DFT results

HSE06 with spin–orbit coupling gives hole-type charge carriers in RhSnSbO6 in P4_2nm, tetragonal (remark: The holes are so heavy that they may hop rather than move in bands, which the calculation assumes) a thermopower at 300 K for a doping level of 1e+18 cm⁻³ of 784 μV K⁻¹, a thermopower at 300 K for a doping level of 1e+19 cm⁻³ of 586 μV K⁻¹, a thermopower at 300 K for a doping level of 1e+20 cm⁻³ of 388 μV K⁻¹ and a thermopower at 300 K for a doping level of 1e+21 cm⁻³ of 195 μV K⁻¹.
r2SCAN meta-GGA predicts that HfPt6Zn5 in Cmmm has a reflectivity for light of wavelength 450 nm of 52 %, a reflectivity for light of wavelength 550 nm of 52 %, a reflectivity for light of wavelength 633 nm of 52 % and a reflectivity for light of wavelength 650 nm of 52 %.
r²SCAN+U predicts that Li5FeBr8 in Cmmm has an E above hull of 4 meV atom⁻¹ and a crystallographic density D_x of 3.72 g/cm^3.
r2SCAN meta-GGA gives Sc2Ir3Zn intermetallic in P-3m1, trigonal an E_form of -0.84 eV per atom.
r²SCAN+SOC gives InGaB3Sb5 in Cm (remark: doubtful: it includes the strain energy of another functional's geometry) an E_form of 0.27 eV per atom.
r2SCAN meta-GGA predicts that RbAlAs2O7 in P-1, triclinic has a 4p-projected electron count per Rb site in the occupied bands of 6.0, a mean energy of the filled rubidium 4p states measured from the valence band edge of -8.26 eV, a 3p-projected electron count per Al site in the occupied bands of 0.7, a mean energy of the filled aluminum 3p states measured from the valence band edge of -4.66 eV, a 4s-projected electron count per As site in the occupied bands of 0.5 and a mean energy of the filled arsenic 4s states measured from the valence band edge of -8.79 eV.
r2SCAN meta-GGA gives scheelite-type YVO4 (at T = 300 K) a cubic force at classical thermal amplitudes (% of harmonic) of 14, a four-phonon percentage of the total scattering rate of heat-carrying phonons of 3 and a percent of lattice heat conduction due to interband phonon tunneling of 5.
PBEsol+DMFT gives Mn3Sn in Pm-3m (remark: not the ground state) a largest local d moment surviving at long times in the paramagnet of 3.494 μB and a maximum equal-time d-shell moment of 3.650 μB.
HSE06 hybrid DFT predicts that VSb3Se8 in R-3m, rhombohedral has a computed band gap E_g of 0.00 eV.
r2SCAN meta-GGA gives LiTh2Ir4Si3 in P-4m2 a maximum ρλ over the transport axes of 21.8 ×10⁻¹⁶ Ω m².
r2SCAN meta-GGA gives MgNi4B in P6/mmm an E_form of -0.17 eV per atom.
r²SCAN+U+rVV10 gives cerium nickel chloride (CeNiCl6) in P-31m, trigonal an E_form of -1.68 eV per atom.
r2SCAN meta-GGA predicts that Cu2(AsO4)Cl in P21/m (at 300 K) has a cubic force at classical thermal amplitudes (% of harmonic) of 18, a four-phonon percentage of the total scattering rate of heat-carrying phonons of 15 and a percent of lattice heat conduction due to interband phonon tunneling of 12.
r²SCAN+rVV10 predicts that melt-quenched amorphous Al2O3–HfO2 (39.9 mol% Al2O3, 60.1 mol% HfO2) (remark: a learned potential made the glass) has a dens. of 6.437 g/cm^3, a Young's modulus of elasticity of 155.419 GPa, a mean coordination of the cations of 5.464, a mean bond length ⟨d⟩ of 1.966 Å and a per-atom formation energy of -3.453 eV per atom.
PET-OMat-S (machine-learned potential) predicts that Tl2VSCl5 in I4mm has a V/N of 27.5 Å³ per atom.
r2SCAN meta-GGA gives scandium nickel aluminum germanide (Sc3NiAl3Ge2) in P-62m, hexagonal (remark: metallic, and in good metals electrons carry most of the heat) a Pugh's ratio B/G of 1.38, a longitudinal wave velocity of 6.79 km s⁻¹, a S-wave velocity V_S of 4.12 km s⁻¹, a mean acoustic wave velocity of 4.55 km s⁻¹, a characteristic Debye temperature Θ of 529 K and a minimum lattice thermal conductivity κ_min of 1.3 W/m-K.
rVV10 predicts that MoSSe in P21/m has a V/N of 20.2 Å³ per atom.
r2SCAN meta-GGA predicts that strontium bismuth vanadium oxide (Sr2BiVO6) in Cmc2_1, orthorhombic has a hole Fröhlich parameter α_h of 9.25 and an average LO phonon energy of 48 meV.
r2SCAN meta-GGA gives hafnium nickel phosphide (Hf6NiP2) in P-62m, hexagonal an electric field gradient V_zz at Ni of 6.85 ×10²¹ V/m², a Ni quadrupolar asymmetry parameter η_Q of 0.00, a Ni quadrupolar coupling constant C_Q (absolute value) of 26.8 MHz, a frequency of the uppermost Ni NQR line of 13.4 MHz, an electric field gradient V_zz at P of -0.69 ×10²¹ V/m² and a P quadrupolar asymmetry parameter η_Q of 0.00.
r²SCAN+DMFT at 600 K with no U on the anions predicts that niobium vanadium oxide (Nb6V3O11) in C2, monoclinic has an E(α = 5 μm⁻¹) in DMFT (insulator) of 1.4 eV, a solar absorptance α_s of the 200 nm insulating film (DMFT) of 73 %, a DMFT absorption coefficient at 633 nm of 21.3 per μm and a reflectance at a wavelength of 633 nm from dynamical mean-field theory of 38 %.
HSE06 hybrid DFT predicts that Rb2RhBr2F4 in I4/mmm, tetragonal has a largest magnitude of the magnetisation integrated over one Rh-centred atomic sphere of 0.65 μB.
r²SCAN+rVV10 gives MgTi2O5(110)/InNbO4(010) an interfacial work of separation of 1.34 J m⁻², a shortest distance across the interface of 2.04 Å and an interface dipole Δ of -0.02 eV.
HSE06+D3 gives Ag4V2O7 in Pbca an E_form of -1.27 eV per atom.
r²SCAN+rVV10 gives zinc gallium aluminum telluride (ZnGaAlTe4) in I-4, tetragonal an rms vibrational amplitude of zinc along a single axis at T = 0 K of 0.050 Å, an rms vibrational amplitude of gallium along a single axis at T = 0 K of 0.045 Å, an rms vibrational amplitude of aluminum along a single axis at T = 0 K of 0.054 Å and an rms vibrational amplitude of tellurium along a single axis at T = 0 K of 0.041 Å.
r²SCAN+D3(BJ) predicts that InSbO4 in P21/c has a largest normal-mode wavenumber at the simulation cell's Brillouin-zone center of 779.8 1/cm.
r2SCAN meta-GGA gives scandium magnesium carbide (Sc3MgC) in C2/m, monoclinic a Fermi-level density of states of 0.62 per eV per atom.
r2SCAN meta-GGA predicts that Cu2GeTeSe2 in Imm2 has a Ge quadrupolar coupling constant C_Q (absolute value) of 20.3 MHz, a frequency of the uppermost Ge NQR line of 3.28 MHz, an electric field gradient V_zz at Te of -46.6 ×10²¹ V/m², a Te quadrupolar asymmetry parameter η_Q of 0.39, an electric field gradient V_zz at Se of 30.8 ×10²¹ V/m² and a Se quadrupolar asymmetry parameter η_Q of 0.00.
r2SCAN meta-GGA predicts that TiRu4Al3 in I4/mmm has a spectral position of the reflectivity minimum of 600 nm and a minimum reflectance of the dip of 37 %.
r²SCAN+U predicts that selenate jarosite RbFe3(SeO4)2(OH)6 has an electric field gradient V_zz at H of 3.85 ×10²¹ V/m², a H quadrupolar asymmetry parameter η_Q of 0.07, a H quadrupolar coupling constant C_Q (absolute value) of 0.266 MHz, a frequency of the uppermost H NQR line of 0.204 MHz, an electric field gradient V_zz at Se of -4.03 ×10²¹ V/m² and a Se quadrupolar asymmetry parameter η_Q of 0.01.
r²SCAN+rVV10 gives Ni(001) in contact with polar orthorhombic hafnia-type HfO2(100) an interfacial distance of 1.53 Å.
r²SCAN+U gives CUBICON-type Na3VP3O9N a 3d-projected electron count per V site in the occupied bands of 3.1, a mean energy of the filled vanadium 3d states measured from the valence band edge of -2.23 eV, a 3p-projected electron count per P site in the occupied bands of 1.2, a mean energy of the filled phosphorus 3p states measured from the valence band edge of -6.69 eV, a 2p-projected electron count per O site in the occupied bands of 5.1 and a mean energy of the filled oxygen 2p states measured from the valence band edge of -4.16 eV.
r²SCAN with HSE06 band edges predicts that a missing Ba atom (VBa) in barytocalcite BaCa(CO3)2 (Δμ at the growth limit of lowest defect ΔH_f) (remark: further charges may be stable) has a formation energy ΔE_f with the Fermi level at the center of the bandgap of -0.71 eV.